{"compound": "Hf5Zn4Al", "space_group": "P4/mmm", "method": "MS-B86bl", "remark": "doubtful", "DOS near EF (about ±0.2 eV) [states/eV per atom]": 0.401}
{"compound": "CaNi2Al9", "space_group": "I41/amd", "method": "DFT-r2SCAN", "ρλ along the worst axis [×10⁻¹⁶ Ω m²]": 26.4}
{"compound": "6H-perovskite Ba3MgIr2O9", "method": "DFT-r2SCAN", "elastic constant C11 [GPa]": 208, "elastic constant C12 [GPa]": 76.8, "elastic constant C13 [GPa]": 69.9, "elastic constant C33 [GPa]": 246, "elastic constant C44 [GPa]": 44.4}
{"compound": "Cs2Pd3S4", "space_group": "Fmmm", "system": "electrons", "method": "HSE06+SOC", "maximum power factor per unit relaxation time (PF/τ) at 300 K [×10¹⁰ W/(m K² s)]": 25, "maximum power factor per unit relaxation time (PF/τ) at 600 K [×10¹⁰ W/(m K² s)]": 41, "maximum power factor per unit relaxation time (PF/τ) at 900 K [×10¹⁰ W/(m K² s)]": 45}
{"compound": "MgCoF5", "space_group": "Immm", "method": "r2SCAN+U", "convex hull distance ΔE_hull [meV atom⁻¹]": 87, "ρ_calc [g/cm^3]": 3.37}
{"compound": "Ba2CaYTe4", "space_group": "P2/m", "method": "r2SCAN+rVV10", "elastic constant C11 [GPa]": 71.1, "elastic constant C12 [GPa]": 21.3, "elastic constant C13 [GPa]": 32.3, "elastic constant C22 [GPa]": 71.5, "elastic constant C23 [GPa]": 32.9, "elastic constant C33 [GPa]": 67.2}
{"compound": "Hf3NbC2N2", "space_group": "Pmm2", "method": "DFT-PBEsol", "elastic Debye temperature θD [K]": 571.3}
{"compound": "Mn2Al9", "space_group": "P21/c", "method": "DFT-r2SCAN", "net magnetic moment μ [μB per atom]": 0.00}